Simulation summary

Compound & Space group & System & Theory & Remark & Result \\
\hline
ferroelectric orthorhombic hafnium dioxide & - & Ta_Hf-Sr_Hf complex & HSE & the host may rearrange around Sr_Hf–Ta_Hf(+2); shallow levels aren't counted & maximum stable defect charge q 2 e \\
Ti6Fe5Ir & Immm & - & r²SCAN & - & Bader partial charge averaged over Ti sites 1.30 e; Bader partial charge averaged over Fe sites -1.13 e; Bader partial charge averaged over Ir sites -2.20 e \\